First-principles data

1. La2BiO2 (Fmmm): DFT (PBEsol) conventional cell volume 456.1 Å³, number of formula units Z 4
2. Pt3Au6ZnHg2 (Cmm2): hybrid DFT (HSE06) conventional cell volume 412.9 Å³, number of formula units Z 2
3. KRb3I4Br2Cl2 (P1): DFT (r2SCAN) conventional cell volume (12 atoms) 514.7 Å³
4. Cu2Ti5O11 (P-1): r2SCAN+U conventional cell volume (Z = 4) 931.0 Å³, volume per atom 12.93 Å³
5. rhombohedral AgCu7O4 (#166): DFT (PBE) conventional cell volume (hexagonal axes, 36 atoms) 498.3 Å³, volume per atom 13.84 Å³
6. rhombohedral Cu2AsBr (#160): MACE-MPA-0 (machine-learned potential) (remark: doubtful: it relaxed to a cell whose proportions differ from the given one's by over 8%) conventional cell volume (hexagonal axes, 12 atoms) 264.4 Å³, volume per atom 22.03 Å³
7. monoclinic Sr3Nb2As4 (#12): DFT (r2SCAN) conventional cell volume 484.2 Å³, number of atoms in the cell 18
8. CsCe(BN2)(CN2) (P-1): DFT (r2SCAN) conventional cell volume (Z = 2) 295.0 Å³, volume per atom 18.44 Å³
9. orthorhombic Cd2Hg2SSe2Te (#38): PET-OMat-S (machine-learned potential) conventional cell volume 495.0 Å³, number of formula units Z 2, volume per atom 30.93 Å³
10. rhombohedral CAtN (#160): r2SCAN+D3(BJ) conventional cell volume (hexagonal axes) 243.9 Å³, number of formula units Z 3, volume per atom 27.10 Å³
11. trigonal Li7Sb2 (#164): DFT (PBE) conventional cell volume (Z = 1) 157.7 Å³
12. HfRh (Pm-3m): revTPSS conventional cell volume (Z = 1) 33.76 Å³
13. rhombohedral Ca2Pd3Cu (#166): DFT (r2SCAN) conventional cell volume (hexagonal axes, Z = 3) 327.6 Å³, volume per atom 18.20 Å³
14. tetragonal Te2S5 (#137): r2SCAN+rVV10 conventional cell volume (Z = 2) 323.3 Å³
15. monoclinic Sr6Si2SO (#12): B1WC conventional cell volume 573.3 Å³, number of formula units Z 2
16. monoclinic BiAsTe2S (#10): r2SCAN+D3(BJ) conventional cell volume 290.0 Å³, number of formula units Z 2